At the DFT (PBE) level, SnSi9 [I-4] shows a cell volume V (20 atoms) of 433.5 Å³.